Computed values

Within r²SCAN+rVV10, Ba₃Sb₂Te₄F₄ [P3m1, No. 156] is found to have a calculated band gap of 0.8 eV.